{"formula": "Hf1 Rh4 Si1 Zn2", "sg": "P4/mmm, No. 123", "xc": "PBEsol", "electronic density of states near the Fermi level (within about 0.2 eV) [states/eV per atom]": 0.215, "arithmetic mean of the Voigt and Reuss shear moduli [GPa]": 86.48, "Hill Young's modulus EH [GPa]": 229.3, "stiffness matrix element C11 [GPa]": 331.0, "stiffness matrix element C12 [GPa]": 140.1, "stiffness matrix element C13 [GPa]": 188.6}